First-principles data

Al₂GaInO₆ (space group C2/c) was studied in r2SCAN meta-GGA, where its vibrational free energy at 50 K equals 79 meV atom⁻¹, its vibrational free energy at 100 K equals 78 meV atom⁻¹, its vibrational free energy at 200 K equals 71 meV atom⁻¹, its vibrational free energy at 298 K equals 57 meV atom⁻¹, its vibrational free energy at 600 K equals -18 meV atom⁻¹ and its vibrational free energy at 1000 K equals -170 meV atom⁻¹.